| crystal | space group | method | result |
|---|---|---|---|
| Ra2PdH6 | Cmce | r2SCAN meta-GGA | volume of the unit cell (36 atoms) 569.9 Å³ |
| PtPdSi2 | Pmn21 | r2SCAN meta-GGA | volume of the unit cell 119.6 Å³; number of atoms in the cell 8; volume per atom 14.95 Å³ |
| Ti3S3Se2Te | P3m1 | r²SCAN+D3(BJ) | volume of the unit cell (9 atoms) 191.5 Å³ |
| Cd2Zn2S3Se | P3m1 | SevenNet-l3i5 (machine-learned potential) | volume of the unit cell 191.9 Å³; number of atoms in the cell 8; volume per atom 23.98 Å³ |